Crystal; Symmetry; Theory; Log moment slope with log volume; Hydrostatic bulk modulus [GPa]
orthorhombic PbCo(SeO3)2; Pna2_1, no. 33; r2SCAN+U; 0.00; 56.6
tetragonal LaCoCuP2; I-4m2, no. 119; r2SCAN; 1.09; 102
hexagonal RbMnBr3 (rubidium manganese bromide); P6_3cm, no. 185; r2SCAN+U+rVV10; 0.06; 19.1
triclinic Ag2NiPdF6; P-1, no. 2; r2SCAN+U; -0.04; 51.4
cubic Yb4Ru7Sb6; Im-3m, no. 229; r2SCAN; 1.29; 135
tetragonal LaFeBN; P4/nmm, no. 129; r2SCAN; 1.30; 142
Mg2Ta2FeCoIr2; P-4m2; r2SCAN; 4.08; 172
rhombohedral Ni3Pd3S8; R-3m, no. 166; r2SCAN; 9.64; 115